{"compound": "K2PtTe2", "space_group": "Immm", "method": "r2SCAN + spin-orbit coupling", "remark": "The undoped crystal's own electrons and holes change the coefficient by 10 μV/K or more up to 10¹⁹ per cm³ at 900 K, and the second set's often at heavier doping and lower temperature too. Those values, of which some even have their sign reversed, hang on the gap, and on giving electrons and holes the same relaxation time. r2SCAN usually makes a gap too narrow. HSE06 gives these bands a gap of 1.39 eV", "undoped conductivity over relaxation time (600 K) [×10¹⁸ per Ω m s]": 0.0017, "undoped conductivity over relaxation time (900 K) [×10¹⁸ per Ω m s]": 0.074}
{"compound": "B8 magnesium telluride", "method": "r2SCAN + spin-orbit coupling", "remark": "The undoped crystal's own electrons and holes change the coefficient by 10 μV/K or more up to 10¹⁸ per cm³ at 900 K, and the second set's often at heavier doping and lower temperature too. Those values hang on the gap, and on giving electrons and holes the same relaxation time. r2SCAN usually makes a gap too narrow. HSE06 gives these bands a gap of 1.24 eV", "undoped conductivity over relaxation time (a, 600 K) [×10¹⁸ per Ω m s]": 5.6e-05, "undoped conductivity over relaxation time (a, 900 K) [×10¹⁸ per Ω m s]": 0.0048, "undoped conductivity over relaxation time (c, 600 K) [×10¹⁸ per Ω m s]": 9.9e-05, "undoped conductivity over relaxation time (c, 900 K) [×10¹⁸ per Ω m s]": 0.0076}